Task: estimate the r2SCAN+rVV10 result for Sr₂GaBi₄ (space group I4/mmm).
Answer: cell volume V 459.3 Å³, number of atoms in the cell 14 and volume per atom 32.81 Å³

Task: estimate the PET-OMAD-S (machine-learned potential) result for In₂SbPS₆ (space group Pmn2₁).
Answer: unit cell volume 459.6 Å³ and number of formula units Z 2